Calculated properties

According to HSE06, Zn2GeSiN4 in P21 has a HSE06 conduction-band complexity factor of 1, a minimum eigenvalue of the electron effective mass tensor at the HSE06 level of 0.29 m₀, a largest principal electron effective mass (HSE06) of 0.30 m₀, a min[E_CB2(k) − E_CB1(k)] for k near the CBM (HSE06) of 2.38 eV, an assured electron Fermi-surface complexity factor Nv*K* at the HSE06 level of 1 and an assured electron DOS mass mde calculated with the HSE06 hybrid functional of 0.29 m₀. At the HSE06 level, SrHPO4 in P212121 shows a HSE06 conduction-band complexity factor of 1, a minimum eigenvalue of the electron effective mass tensor at the HSE06 level of 0.48 m₀, a largest principal electron effective mass (HSE06) of 0.50 m₀, a min[E_CB2(k) − E_CB1(k)] for k near the CBM (HSE06) of 1.69 eV, an assured electron Fermi-surface complexity factor Nv*K* at the HSE06 level of 1 and an assured electron DOS mass mde calculated with the HSE06 hybrid functional of 0.48 m₀. At the HSE06 level, SnHf3O8 in P2 shows a HSE06 conduction-band complexity factor of 1, a minimum eigenvalue of the electron effective mass tensor at the HSE06 level of 0.89 m₀, a largest principal electron effective mass (HSE06) of 1.73 m₀, a min[E_CB2(k) − E_CB1(k)] for k near the CBM (HSE06) of 1.11 eV, an assured electron Fermi-surface complexity factor Nv*K* at the HSE06 level of 1 and an assured electron DOS mass mde calculated with the HSE06 hybrid functional of 1.08 m₀. According to HSE06, Zn3Se2S in Cc has a HSE06 conduction-band complexity factor of 1, a minimum eigenvalue of the electron effective mass tensor at the HSE06 level of 0.16 m₀, a largest principal electron effective mass (HSE06) of 0.16 m₀, a min[E_CB2(k) − E_CB1(k)] for k near the CBM (HSE06) of 1.14 eV, an assured electron Fermi-surface complexity factor Nv*K* at the HSE06 level of 1 and an assured electron DOS mass mde calculated with the HSE06 hybrid functional of 0.16 m₀.